First-principles data

Task: estimate the r2SCAN+rVV10 result for amorphous In37Sn36Zn27 oxide (remark: a learned potential made the glass).
Answer: harmonic heat capacity (500 K) 0.451 J/(g K) and harmonic heat capacity (600 K) 0.464 J/(g K)

Q: What does r2SCAN+U and PBEsol+U give for triclinic Ca₃V₂Si₃O₁₂ in P1̄?
A: The static dielectric constant is 10.